Calculated properties

## CaMg2NAs (P4/mmm)
N12-SX results
unit-cell volume: 83.87 Å³
number of formula units Z: 1

## Nb5W3 (R-3m)
r2SCAN results
unit-cell volume (hexagonal axes, 24 atoms): 410.4 Å³
volume per atom: 17.10 Å³